First-principles data

r2SCAN+rVV10 and r2SCAN gives VOF3 (vanadium trifluoride oxide) in P21/c an αe of 13.5 and an average LO phonon energy of 51 meV.
r2SCAN predicts that KPrP4O12 in P21 has an αe of 3.04, an electron polaron binding energy of 180 meV, an electron polaron mass of 1.1 m_e, a valence-band Fröhlich constant of 9.50 and an average LO phonon energy of 57 meV.
r2SCAN predicts that Sr3SmRhO6 in R-3c has an αe of 4.75, an electron polaron binding energy of 261 meV, a valence-band Fröhlich constant of 4.76, a polaronic binding energy of a hole of 263 meV, a h⁺ polaron eff. mass of 14 m_e and an average LO phonon energy of 51 meV.
r2SCAN+rVV10 and r2SCAN gives ZrGeTeSe3 in Cmc21 an αe of 0.424, an electron polaron binding energy of 9.6 meV, an electron polaron mass of 0.59 m_e, a valence-band Fröhlich constant of 0.483, a polaronic binding energy of a hole of 11 meV and a h⁺ polaron eff. mass of 0.56 m_e.
r2SCAN gives NaAlSi3O8 in P-1 an αe of 2.77, an electron polaron binding energy of 182 meV, an electron polaron mass of 0.87 m_e, a valence-band Fröhlich constant of 10.0 and an average LO phonon energy of 63 meV.
r2SCAN+rVV10 and r2SCAN gives LiSO3F in C2/m an αe of 2.54, an electron polaron binding energy of 189 meV, an electron polaron mass of 1.1 m_e, a valence-band Fröhlich constant of 8.77 and an average LO phonon energy of 72 meV.
r2SCAN+rVV10 and r2SCAN gives ordered Mg0.5Zn0.5Te in Cm an αe of 0.424, an electron polaron binding energy of 12 meV, an electron polaron mass of 0.19 m_e, a valence-band Fröhlich constant of 0.874, a polaronic binding energy of a hole of 26 meV and an average LO phonon energy of 29 meV.
r2SCAN gives BaGe2O5 in Cmce an αe of 1.79, an electron polaron binding energy of 102 meV, an electron polaron mass of 0.45 m_e and an average LO phonon energy of 56 meV.
r2SCAN gives ZnBe3Se4 in P-43m an αe of 0.538, an electron polaron binding energy of 29 meV, an electron polaron mass of 0.47 m_e, a valence-band Fröhlich constant of 0.689, a polaronic binding energy of a hole of 38 meV and a h⁺ polaron eff. mass of 0.81 m_e.
r2SCAN gives NaGeNbO5 in P21/c an αe of 3.27, an electron polaron binding energy of 259 meV, an electron polaron mass of 2.9 m_e, a valence-band Fröhlich constant of 5.53 and an average LO phonon energy of 76 meV.
r2SCAN+rVV10 and r2SCAN predicts that C6H4MoN6O8Zn2 in I-42m has an αe of 10.1, a valence-band Fröhlich constant of 13.4 and an average LO phonon energy of 32 meV.
r2SCAN predicts that KH3F4 in R-3c has an αe of 5.95 and an average LO phonon energy of 43 meV.
r2SCAN+rVV10 and r2SCAN predicts that Ba2MgAs2 in Cmc21 has an αe of 1.03, an electron polaron binding energy of 24 meV, an electron polaron mass of 0.53 m_e, a valence-band Fröhlich constant of 1.14, a polaronic binding energy of a hole of 26 meV and a h⁺ polaron eff. mass of 0.64 m_e.
r2SCAN predicts that Tl2SiF6 in Fm-3m has an αe of 5.97, a valence-band Fröhlich constant of 9.89 and an average LO phonon energy of 25 meV.
r2SCAN gives AgBF4 (silver fluoborate) in Pnma an αe of 6.02 and an average LO phonon energy of 29 meV.
r2SCAN predicts that Sr2BN2Br in R-3m has an αe of 2.09, an electron polaron binding energy of 76 meV, an electron polaron mass of 0.59 m_e, a valence-band Fröhlich constant of 7.95 and an average LO phonon energy of 35 meV.
r2SCAN predicts that Bi2MgO4 in P42/mbc has an αe of 3.49, an electron polaron binding energy of 158 meV, a valence-band Fröhlich constant of 4.22, a polaronic binding energy of a hole of 189 meV, a h⁺ polaron eff. mass of 7.4 m_e and an average LO phonon energy of 42 meV.
r2SCAN predicts that ZnTiAs2O6 in Cm has an αe of 3.80, an electron polaron binding energy of 294 meV, an electron polaron mass of 10 m_e and an average LO phonon energy of 72 meV.
r2SCAN predicts that BaSnN2 in I-42d has an αe of 1.05, an electron polaron binding energy of 50 meV, an electron polaron mass of 0.39 m_e, a valence-band Fröhlich constant of 2.33, a polaronic binding energy of a hole of 113 meV and a h⁺ polaron eff. mass of 2.5 m_e.
r2SCAN gives NaBiF6 (sodium hexafluorobismuthate) in R-3 an αe of 5.38, an electron polaron binding energy of 220 meV, an electron polaron mass of 6.2 m_e and an average LO phonon energy of 38 meV.
r2SCAN predicts that MgF2 in Pbcn has an αe of 3.41, an electron polaron binding energy of 241 meV, an electron polaron mass of 1.1 m_e and an average LO phonon energy of 67 meV.
r2SCAN predicts that InO (indium(II) oxide) in I4/mmm has an αe of 0.589, an electron polaron binding energy of 37 meV, an electron polaron mass of 0.17 m_e, a valence-band Fröhlich constant of 1.26, a polaronic binding energy of a hole of 82 meV and an average LO phonon energy of 63 meV.